{"compound": "amorphous Al0.4O0.6", "system": "Ag_{Al} defect", "method": "HSE", "remark": "this method failed its lab check; a learned potential made the glass", "standard deviation over sites of the transition level above valence band (0/-1) [eV]": 0.51, "standard deviation over sites of the transition level above valence band (-1/-2) [eV]": 0.25, "standard deviation over sites of the transition level above valence band (0/-2) [eV]": 0.24}